DFT results

ScNiGa (P63/mmc) was studied in PET-OMat-S (machine-learned potential), where its unit cell volume (Z = 2) equals 94.99 Å³. Within DFT (LDA), AlMoN2 (P-3m1) is found to have a unit cell volume (4 atoms) of 35.86 Å³ and a volume per atom of 8.964 Å³. Within AM05, Al2LaSi2 (P4/mmm) is found to have a unit cell volume (5 atoms) of 94.27 Å³. monoclinic Bi1 Na3 O4 (P2/c) was studied in DFT-PBE, where its unit cell volume (Z = 2) equals 218.4 Å³. low quartz (silica) was studied in BKS (force field), where its unit cell volume (Z = 3) equals 114.5 Å³. tetragonal Be1 Os1 Si1 (I4mm) was studied in LAK, where its unit cell volume (6 atoms) equals 68.29 Å³. Within r²SCAN+rVV10, CuCo2Se3 (C2/m) is found to have a unit cell volume (144 atoms) of 2305 Å³. Within r²SCAN+rVV10, CoNiGeSi (Pmc21) is found to have a unit cell volume of 98.38 Å³ and a number of formula units Z of 2. Within r²SCAN0, monoclinic Ge2 Na2 S6 Zn1 (Cc) is found to have a unit cell volume of 1020 Å³ and a number of formula units Z of 4. rhombohedral Cd5 S1 Se4 (R3m) was studied in Stillinger-Weber (force field), where its unit cell volume (hexagonal axes) equals 812.8 Å³, its number of atoms in the cell equals 30 and its volume per atom equals 27.09 Å³. Within MACE-MPA-0 (machine-learned potential), rhombohedral Au1 Co1 Sn2 Zr2 (R3m) is found to have a unit cell volume (hexagonal axes) of 380.0 Å³ and a number of formula units Z of 3. Within DFT-HSE06, BaSrCoPdN (Imma) is found to have a unit cell volume of 430.9 Å³ and a number of atoms in the cell of 20. Within DFT-PBEsol, orthorhombic Li1 Mg1 O3 Tl1 (Imm2) is found to have a unit cell volume (Z = 2) of 133.1 Å³. Within r²SCAN+U, cubic iron(III) fluoride (Fd-3m) is found to have a unit cell volume of 1113 Å³ and a number of atoms in the cell of 64. Within DFT-r2SCAN, tetragonal Pt9 Ti1 Zn2 (P4/mmm) is found to have a unit cell volume of 178.1 Å³, a number of atoms in the cell of 12 and a volume per atom of 14.84 Å³. RbP4O6Br (P6/mmm) was studied in r²SCAN+rVV10, where its unit cell volume equals 189.0 Å³, its number of formula units Z equals 1 and its volume per atom equals 15.75 Å³.